Calculated properties

SmMgSn (space group I4/mmm, no. 139) was studied in r2SCAN (remark: 4f moments left out), where its magnetic moment equals 0.00 μB/formula unit.

PtIn3 (space group P42/mnm, no. 136) was studied in PBE, where its magnetic moment equals 0.00 μB per formula unit.

Ac2ZnCoO6 (space group R-3) was studied in r2SCAN+U, where its magnetic moment equals 0.00 μB/formula unit.

Ni2CoAl3 (space group P3m1, no. 156) was studied in HSE03 (remark: another spin order may be lower), where its net moment per formula unit equals 2.22 μB.

Within r2SCAN+rVV10, Cu2TeS (space group P-4m2, no. 115) is found to have a total spin moment of 0.00 μB/formula unit.

AgCNO (space group Cmcm, no. 63) was studied in optB86b-vdW, where its total magnetic moment equals 0.00 μB/formula unit.

Hf4Cr2CN (space group P-3m1) was studied in TPSS (remark: another spin order may be lower), where its magnetic moment equals 4.79 μB per formula unit.

Within r2SCAN, Sr3Zn2O4Cl2 (space group I4/mmm, no. 139) is found to have a net moment per formula unit of 0.00 μB.